DFT results

## NbS3 (P21/m)
r2SCAN+rVV10 results
E$_{exf}$ per unit area: 23.1 meV/Å²

## InGaSeS (P-3m1)
r2SCAN+rVV10 results
E$_{exf}$ per unit area: 15.4 meV/Å²
non-dispersion part of the exfoliation energy: 3 meV/Å²